First-principles data

CsAgTcF6 [P-31c, trigonal]
functional: HSE06
computed band gap: 4.4 eV

Ti3Sn [Pm-3m, cubic]
functional: rSCAN
density of states within about 0.2 eV of the Fermi level: 1.231 states/eV per atom
mean Fermi velocity: 1.902 10⁵ m/s

palladium (Pd)
functional: r²SCAN
log moment slope with log volume: 0.55
hydrostatic bulk modulus: 183 GPa
observed: bulk modulus 181 GPa (fcc, 298 K)

Hf2NbIr [P4/mmm]
functional: r²SCAN
states at the Fermi level: 0.94 per eV per atom